DFT results

We ran r²SCAN on tetragonal molybdenum rhenium oxide (MoReO$_6$) [#123] and found that its volume of the unit cell is 107.0 Å³ and its number of formula units Z is 1.
We ran r²SCAN on orthorhombic niobium indium antimonide (NbInSb) [#70] and found that its volume of the unit cell (Z = 16) is 1079 Å³.
We ran r2SCANh on trigonal Ba$_7$SrPt$_8$Te$_8$O$_{48}$ [#149] and found that its volume of the unit cell is 1095 Å³ and its number of formula units Z is 1.
When cubic Li$_3$SbS$_4$ [#215] is calculated with SCAN+rVV10, the volume of the unit cell is 169.6 Å³, the number of formula units Z is 1 and the volume per atom is 21.21 Å³.
When tetragonal perovskite KNbO$_3$ is calculated with LDA, the volume of the unit cell (Z = 1) is 62.09 Å³.
We ran r2SCAN+rVV10 on hexagonal BN and found that its volume of the unit cell (4 atoms) is 35.34 Å³.
When tetragonal hafnium iron cobalt silicide (Hf$_2$FeCo$_3$Si$_4$) [#115] is calculated with r²SCAN, the volume of the unit cell (10 atoms) is 131.5 Å³.
When rhombohedral Li$_{16}$Ta$_2$N$_8$O [#148] is calculated with MACE-MPA-0 (machine-learned potential), the volume of the unit cell (hexagonal axes) is 802.2 Å³ and the number of formula units Z is 3.
We ran SevenNet-l3i5+D3(BJ) (machine-learned potential) on Sn4S6TeSe [P1] and found that its volume of the unit cell is 303.1 Å³ and its number of formula units Z is 1.
We ran r²SCAN on monoclinic LaCN$_2$F [#11] and found that its volume of the unit cell (10 atoms) is 134.3 Å³.
We ran CAM-B3LYP on tetragonal barium lithium gold oxide (Ba$_2$LiAuO$_4$) [#123] and found that its volume of the unit cell (Z = 1) is 129.0 Å³.
When linnaeite (Co$_3$S$_4$) is calculated with optB86b-vdW, the volume of the unit cell is 790.7 Å³ and the number of atoms in the cell is 56.
We ran PBEsol on tetragonal gold zinc tin selenide (Au$_2$ZnSnSe$_4$) [#121] and found that its volume of the unit cell (Z = 2) is 409.0 Å³.
We ran r²SCAN on rhombohedral NaAl(CO$_3$)$_2$ [#167] and found that its volume of the unit cell (hexagonal axes) is 588.6 Å³, its number of formula units Z is 6 and its volume per atom is 9.810 Å³.
We ran r²SCAN on tetragonal strontium molybdenum oxide (SrMoO$_4$) [#141] and found that its volume of the unit cell (Z = 4) is 402.2 Å³ and its volume per atom is 16.76 Å³.
When tetragonal intermetallic LaGa$_6$Pd [#123] is calculated with BEEF-vdW, the volume of the unit cell (Z = 1) is 159.3 Å³ and the volume per atom is 19.91 Å³.
When cubic cobalt platinum nitride (Co$_3$PtN) [#221] is calculated with OFR2, the volume of the unit cell (5 atoms) is 53.17 Å³.
We ran PBE on monoclinic iridium lead bismuth bromide (IrPbBi$_3$Br$_2$) [#12] and found that its volume of the unit cell is 1020 Å³, its number of formula units Z is 4 and its volume per atom is 36.44 Å³.
We ran MACE-MPA-0 (machine-learned potential) on triclinic AlAsO$_4$ [#1] and found that its volume of the unit cell (24 atoms) is 402.2 Å³.
When trigonal Pb$_6$S$_3$SeTe$_2$ [#156] is calculated with PBEsol, the volume of the unit cell is 425.8 Å³ and the number of atoms in the cell is 12.
When tetragonal platinum silicide (PtSi) [#129] is calculated with HSE06, the volume of the unit cell is 57.26 Å³ and the number of atoms in the cell is 4.
We ran r2SCAN+U on trigonal potassium magnesium neptunium chloride (KMgNpCl$_6$) [#163] and found that its volume of the unit cell (18 atoms) is 550.6 Å³.
We ran MACE-MPA-0 (machine-learned potential) on Fe4AlGe3 [Im-3m] and found that its volume of the unit cell is 186.1 Å³ and its number of formula units Z is 2.
When monoclinic Ti$_8$Si$_2$CN$_3$ [#8] is calculated with PET-OMAD-S (machine-learned potential), the volume of the unit cell is 334.6 Å³ and the number of atoms in the cell is 28.